First-principles data

Y2GeNbN5 (Cmc21, orthorhombic) by r²SCAN → average Bader charge of Y 2.04 e, average Bader charge of Ge 2.02 e, average Bader charge of Nb 2.40 e, average Bader charge of N -1.70 e
Pb2P2O7 (P-1, triclinic) by r²SCAN → stiffness coefficient c11 122 GPa, stiffness coefficient c12 18.3 GPa, stiffness coefficient c13 34.9 GPa, stiffness coefficient c22 106 GPa, stiffness coefficient c23 28.6 GPa, stiffness coefficient c33 107 GPa
Nb4NiP (P4/mcc, tetragonal) by r²SCAN → elastic shear modulus 106 GPa, elastic modulus (E) 272 GPa, Poisson coefficient 0.28, calculated density 8.18 g/cm³, bulk modulus 206 GPa, universal anisotropy index A^U 0.02
Zn2Mn(PO4)2 (P21/c, monoclinic) by r2SCAN+U → stiffness coefficient c44 45.6 GPa, stiffness coefficient c55 27.1 GPa, stiffness coefficient c66 28.5 GPa, stiffness coefficient c15 -4.7 GPa, stiffness coefficient c25 -6.4 GPa, stiffness coefficient c35 -10.6 GPa
pyrochlore Gd2Zr2O7, gap: HSE06, wavelength: 589, thickness: 500 by r2SCAN with independent particles and HSE06's gap, where absorption reaches 1 per μm (remark: by direct transitions alone, 0.67 eV above the indirect gap) → photon energy at which the absorption coefficient reaches 1 μm⁻¹ 5.26 eV
WRe3Be8 (P3m1, trigonal) by r²SCAN → ω_p 5.06 eV, √⟨v_F²⟩ 6.36 ×10⁵ m/s, bulk resistivity × electron mean free path 12.7 ×10⁻¹⁶ Ω m², ħω_p,min 4.59 eV, highest plasma frequency ω_p in any direction 5.88 eV, best-axis ρλ 9.86 ×10⁻¹⁶ Ω m²
Cr3Se8 (R-3, rhombohedral) by r²SCAN → bulk modulus K 64 GPa
Sr2HgO2Br2 (C2/m, monoclinic) by r²SCAN → elastic shear modulus 15.4 GPa, elastic modulus (E) 41.3 GPa, Poisson coefficient 0.34, calculated density 5.71 g/cm³, bulk modulus 43.7 GPa, universal anisotropy index A^U 0.60
Al3BNP3 (Cm), (010) surface, 7.0 Å film by r²SCAN → surface energy γ 0.62 J m⁻²
LuYO2(O2) (Cm), start: r²SCAN by G0W0 from r2SCAN → minimum over k of E_c(k) − E_v(k) in r2SCAN-based G0W0 6.64 eV, difference between the direct and fundamental band gaps (G0W0 from r2SCAN) 0.28 eV
W2RhPt (Cmmm, orthorhombic) by r²SCAN → electric field gradient V_zz at Rh 3.50 ×10²¹ V/m², electric field gradient asymmetry η at the rhodium nucleus 0.79
Ba2CuAgSb2 (P-6m2, hexagonal) by r2SCAN+rVV10 shifted to the HSE06 gap → theoretical offset of the absorption onset above the band gap 0.74 eV, direct-transition absorption onset at α = 10 × 10⁴ cm⁻¹ 1.73 eV, coefficient of direct absorption for 589 nm light 41 per μm, η_max of an ideal 0.5 μm thick solar cell (direct transitions only) 6.7 %